LaGaSn in P3m1 by r2SCAN meta-GGA -> total spin moment 0.00 μB/formula unit
tetragonal ScRuCo2C in P4/mmm, No. 123 by HSE06 hybrid DFT (remark: other calculations of this phase find no net moment) -> total spin moment 2.47 μB/formula unit
orthorhombic Li4GeSiO6 in Pmn21, No. 31 by r2SCAN meta-GGA -> total spin moment 0.00 μB/formula unit
La3Sb2Te in Immm by DFT (PBEsol) -> total spin moment 0.00 μB/formula unit